Task: estimate the r²SCAN result for Ti4CuAuN2 (P-6m2) (remark: metallic, and in good metals electrons carry most of the heat).
Answer: longitudinal sound velocity 5.95 km/s, transverse sound velocity 3.04 km/s, mean sound velocity v_m 3.41 km/s, characteristic Debye temperature Θ 433 K and lower limit of lattice thermal conductivity 1.2 W/m-K